Simulation summary

Ta3NbPbB4 (No. 71) was studied in r2SCAN meta-GGA, where its mean specific surface energy of the Wulff polyhedron equals 0.27 J/m², its fractional area of the dominant set of symmetry-equivalent faces on the Wulff polyhedron equals 93 %, its degree of elongation of the equilibrium particle shape equals 1.04 and its Wulff shape sphericity Ψ equals 0.26.
Bi2InTe4 (No. 166) was studied in vdW-DF-cx, where its mean specific surface energy of the Wulff polyhedron equals 0.35 J/m², its fractional area of the dominant set of symmetry-equivalent faces on the Wulff polyhedron equals 37 %, its equilibrium crystal shape (ECS) flatness equals 1.95, its degree of elongation of the equilibrium particle shape equals 1, its Wulff shape sphericity Ψ equals 0.87 and its nanoparticle formation energy (size 5 nm) equals -0.122 eV/atom.
Within r2SCAN meta-GGA, RbTa(PO4)2 (No. 12) is found to have a mean specific surface energy of the Wulff polyhedron of 0.47 J/m², a fractional area of the dominant set of symmetry-equivalent faces on the Wulff polyhedron of 54 %, an equilibrium crystal shape (ECS) flatness of 3.188, a degree of elongation of the equilibrium particle shape of 1.09, a Wulff shape sphericity Ψ of 0.72 and a nanoparticle formation energy (size 5 nm) of -2.598 eV/atom.
Cd(C5H3O2N2)(N3) (P21/c) was studied in r2SCAN meta-GGA, where its mean specific surface energy of the Wulff polyhedron equals 0.19 J/m², its fractional area of the dominant set of symmetry-equivalent faces on the Wulff polyhedron equals 35 %, its equilibrium crystal shape (ECS) flatness equals 1.37, its degree of elongation of the equilibrium particle shape equals 1.04, its Wulff shape sphericity Ψ equals 0.85 and its nanoparticle formation energy (size 5 nm) equals -0.104 eV/atom.
NaLi2Ti4Ga5 (No. 129) was studied in r²SCAN+rVV10, where its mean specific surface energy of the Wulff polyhedron equals 0.49 J/m², its fractional area of the dominant set of symmetry-equivalent faces on the Wulff polyhedron equals 74 %, its equilibrium crystal shape (ECS) flatness equals 5.56, its degree of elongation of the equilibrium particle shape equals 1, its Wulff shape sphericity Ψ equals 0.59 and its nanoparticle formation energy (size 5 nm) equals -0.298 eV/atom.